Computed values

formula, space group, theory, net magnetic moment [μB per formula unit]
Ag3SbS3, P21/c, DFT-HSE06, 0.00
Rb3Na, P63/mmc, r²SCAN+rVV10, 0.00